r2SCAN+rVV10 predicts that amorphous Al75P25 oxide (remark: a learned potential made the glass) has a ρ of 2.92 g/cm³.

r2SCAN meta-GGA gives Hf₄Mo₃Mn₅ (No. 187) a mass density of 10.54 g/cm³, an energy relative to competing phases of 16 meV per atom, a cohesive energy of 5.04 eV/atom and an electronic density of states at the Fermi level N(E_F) of 0.75 per eV per atom.

r2SCAN+rVV10 gives amorphous Al₀.₈₅W₀.₁₅O₁.₇₂₅ (remark: a learned potential made the glass) a ρ of 4.073 g/cm³, a tensile modulus of 126.050 GPa, an avg. CN of cations of 4.668, an average distance between bonded atoms of 1.811 Å and a formation energy per atom of -2.998 eV/atom.

r2SCAN meta-GGA gives Heusler MnPd₂In (+0.75% (001) biaxial strain) a mass density of 9.785 g/cm³, an average nearest-neighbor distance of 2.763 Å, a distance from palladium to the closest atom in its first coordination shell of 2.763 Å, a first-shell Pd bond distance (max.) of 2.763 Å and a perpendicular strain ε_⊥ along the (001) normal of -1.296 %.